LaAuGe (No. 186) (-1.5% biaxial strain parallel to (0001)) was studied in PBEsol, where its energy relative to the unstrained cell equals 5.476 meV/atom and its mean in-plane stress, positive in tension equals -2.201 GPa.